Simulation summary

We ran r2SCAN on Ti5GaTe2 [I4/mcm] and found that its unit-cell volume is 560.3 Å³, its number of formula units Z is 4 and its volume per atom is 17.51 Å³.
When CdHg2Zn2Se5 [R3m, no. 160] is calculated with r2SCAN, the unit-cell volume (hexagonal axes) is 797.5 Å³ and the number of formula units Z is 3.
When AlTi2BiO6 [I4mm, no. 107] is calculated with PBEsol (remark: doubtful), the unit-cell volume is 261.1 Å³ and the number of formula units Z is 2.
We ran PBEsol+U on cubic perovskite BaTiO3 and found that its unit-cell volume is 63.83 Å³ and its number of formula units Z is 1.
We ran r2SCAN on Cs2PtF4Br2 [I4/mmm, no. 139] and found that its unit-cell volume is 435.8 Å³, its number of formula units Z is 2 and its volume per atom is 24.21 Å³.
We ran LDA on α-PbO [P4/nmm, no. 129] and found that its unit-cell volume is 76.07 Å³ and its number of formula units Z is 2.
When TiTa4Co5 [P4/mmm, no. 123] is calculated with PBEsol, the unit-cell volume (10 atoms) is 134.1 Å³ and the volume per atom is 13.41 Å³.
We ran r2SCAN+D4 on cubic GaAs and found that its unit-cell volume (Z = 4) is 179.7 Å³.
When TiFeCoNi [Pmm2, no. 25] is calculated with PBEsol, the unit-cell volume is 46.83 Å³ and the number of formula units Z is 1.
We ran r2SCAN+rVV10 on La4Se3S [Pm-3m] and found that its unit-cell volume is 219.4 Å³ and its number of atoms in the cell is 8.
We ran PET-OMat-S (machine-learned potential) on Ta3Ti2Ru7 [P-3m1, no. 164] and found that its unit-cell volume is 190.3 Å³ and its number of atoms in the cell is 12.
We ran HSE06 on Ta3MoN2 [P3m1, no. 156] and found that its unit-cell volume is 77.97 Å³ and its number of atoms in the cell is 6.
We ran SevenNet-l3i5 (machine-learned potential) on Co2PtNi2 [R3m, no. 160] and found that its unit-cell volume (hexagonal axes) is 181.0 Å³ and its number of formula units Z is 3.
When Ba3NiO4 [Pbam] is calculated with r2SCAN, the unit-cell volume is 290.1 Å³ and the number of atoms in the cell is 16.
We ran r2SCAN on Ba3Zn4 [Cmcm] and found that its unit-cell volume is 866.0 Å³ and its number of formula units Z is 4.
When KTaF6 [P42/mcm, no. 132] is calculated with r2SCAN, the unit-cell volume (16 atoms) is 268.2 Å³.